DFT results

With EAM (force field), we obtain for MoW3 (space group Pm-3m, no. 221) a mean atomic volume of 17.4 Å^3/atom.

With r2SCAN, we obtain for Cr3InS8V2 (space group Cm, no. 8) a mean atomic volume of 18.4 Å^3/atom.